r²SCAN predicts that AlYbSi (I41md) has a conventional cell volume (Z = 4) of 247.1 Å³.
r²SCAN predicts that PbGe5 (Imm2) has a unit cell volume of 306.6 Å³, a number of atoms in the cell of 12 and a volume per atom of 25.55 Å³.
r²SCAN gives PrRu2P2 (I4/mmm) a unit cell volume (10 atoms) of 172.1 Å³.
r2SCAN+rVV10 gives LaNiAs (P63/mmc) a unit cell volume of 121.8 Å³ and a number of atoms in the cell of 6.
r²SCAN gives Sn4Mn6HoGe2 (P6/mmm) a unit cell volume (13 atoms) of 231.0 Å³.
PET-OMAD-S (machine-learned potential) predicts that Ir7Ru (Fm-3m) has a cell volume of 446.3 Å³ and a number of atoms in the cell of 32.
r²SCAN gives IrMnZr (Imma) a cell volume V (Z = 4) of 195.8 Å³.
r2SCAN+U+rVV10 predicts that VKCl4 (I-4) has a unit cell volume (12 atoms) of 332.8 Å³.
MACE-MPA-0 (machine-learned potential) gives BaSrTi2O6 (BST50) (Pm) a cell volume V of 128.9 Å³ and a number of atoms in the cell of 10.
GGA-PBEsol predicts that W3N (P6322) has a conventional cell volume of 104.5 Å³, a number of formula units Z of 2 and a volume per atom of 13.06 Å³.
GGA-PBEsol gives Nb2CoO3 (P4/mmm) a cell volume of 68.34 Å³ and a number of formula units Z of 1.
PET-MAD-S 1.6 (machine-learned potential) predicts that Cd4S3Se (Pmm2) has a unit cell volume of 209.4 Å³, a number of formula units Z of 1 and a volume per atom of 26.18 Å³.